Simulation summary

At the r2SCAN with HSE06 band edges level, the point defect Bi_{i} in Bi7O18Ta3 (space group P1) (at the chemical potential limit most favorable to the defect) (remark: further charges may be stable) shows a formation energy with Fermi level at valence band top (charge +3) of -3.78 eV and a formation energy with Fermi level at valence band top (charge +1) of 1.25 eV.
According to r2SCAN+rVV10 with HSE06 band edges, Tm on Y's site in Ba2YGaTe5 (space group Cmc21) (in the growth that favours it most) has a formation energy with Fermi level at valence band top (charge +2) of 0.78 eV and a formation energy with Fermi level at valence band top (charge 0) of 0.07 eV.
According to r2SCAN with HSE06 band edges, the point defect N_{O} in Ba2NbO6Tm (space group Fm-3m) (at the chemical potential limit most favorable to the defect) (remark: further charges may be stable) has a formation energy with Fermi level at valence band top (charge 0) of 2.10 eV and a formation energy with Fermi level at valence band top (charge -1) of 3.83 eV.
At the r2SCAN with HSE06 band edges level, Mg on In's site in In(SeO3)(OH) (space group P-1) (site 2i at 0.31 0.69 0.49, in the growth that favours it most) (remark: further charges may be stable) shows a formation energy with Fermi level at valence band top (charge +2) of 0.70 eV, a formation energy with Fermi level at valence band top (charge +1) of 1.02 eV and a formation energy with Fermi level at valence band top (charge -1) of 2.90 eV.
At the r2SCAN+rVV10 with HSE06 band edges level, Cd vacancy in AgCd2InSe4 (space group I-42m) (in the growth that favours it most) (remark: further charges may be stable) shows a formation energy with Fermi level at valence band top (charge +2) of 1.95 eV, a formation energy with Fermi level at valence band top (charge -1) of 2.07 eV and a formation energy with Fermi level at valence band top (charge -2) of 2.74 eV.
According to r2SCAN with HSE06 band edges, the point defect Cl_{O} in CsNO2 (space group P3_121) (reservoirs: phases into which the host would decompose) (remark: further charges may be stable) has a formation energy with Fermi level at valence band top (charge +1) of 2.27 eV and a formation energy with Fermi level at valence band top (charge 0) of 3.07 eV.
At the r2SCAN with HSE06 band edges level, the point defect Mn_{Cd} in B2Cd2O5 (space group P-1) (Wyckoff 2i, x = 0.25, y = 0.78, z = 0.63, growth conditions giving the defect its lowest formation energy) shows a formation energy with Fermi level at valence band top (charge +2) of -3.29 eV and a formation energy with Fermi level at valence band top (charge +1) of -2.38 eV.
At the r2SCAN with HSE06 band edges level, Y vacancy in SrY2O4 (space group Pnma) (site 4c at 0.08 0.25 0.39, in the growth that favours it most) (remark: further charges may be stable) shows a formation energy with Fermi level at valence band top (charge +1) of 4.23 eV, a formation energy with Fermi level at valence band top (charge -1) of 6.25 eV, a formation energy with Fermi level at valence band top (charge -2) of 6.80 eV and a formation energy with Fermi level at valence band top (charge -3) of 8.70 eV.
At the r2SCAN with HSE06 band edges level, the point defect Li_{Zn} in 10H-SZn (2b site (1/3, 2/3, 0.1), under the growth conditions most favorable for the defect) (remark: further charges may be stable) shows a formation energy with Fermi level at valence band top (charge +1) of 1.37 eV and a formation energy with Fermi level at valence band top (charge -1) of 1.52 eV.
At the r2SCAN with HSE06 band edges level, the point defect O_{i} in GeO4Sr2 (space group P2_1/c) (at the chemical potential limit most favorable to the defect) shows a formation energy with Fermi level at valence band top (charge +2) of 0.30 eV, a formation energy with Fermi level at valence band top (charge +1) of 1.14 eV, a formation energy with Fermi level at valence band top (charge 0) of 2.30 eV, a formation energy with Fermi level at valence band top (charge -1) of 4.88 eV and a formation energy with Fermi level at valence band top (charge -2) of 7.59 eV.
According to r2SCAN with HSE06 band edges, the point defect Si_{B} in Ag2AlBSe4 (space group I-4) (at the chemical potential limit most favorable to the defect) has a formation energy with Fermi level at valence band top (charge +1) of -0.01 eV, a formation energy with Fermi level at valence band top (charge -1) of 3.86 eV, a formation energy with Fermi level at valence band top (charge -2) of 6.57 eV and a formation energy with Fermi level at valence band top (charge -3) of 9.47 eV.
At the r2SCAN with HSE06 band edges level, the point defect Si_{Zr} in O2Zr (space group P4_2/nmc) (at the chemical potential limit most favorable to the defect) shows a formation energy with Fermi level at valence band top (charge +4) of -3.24 eV, a formation energy with Fermi level at valence band top (charge +3) of -2.20 eV, a formation energy with Fermi level at valence band top (charge 0) of 1.69 eV, a formation energy with Fermi level at valence band top (charge -1) of 8.13 eV and a formation energy with Fermi level at valence band top (charge -2) of 13.39 eV.